{"formula": "Li3YSb2", "sg": "P-3m1", "xc": "DFT-HSE06", "calculated Eg (direct) [eV]": 1.383}
{"formula": "PbSrTi2O6", "sg": "P4/mmm", "case": "external pressure of 6 GPa", "xc": "DFT-PBEsol", "calculated Eg (direct) [eV]": 2.126}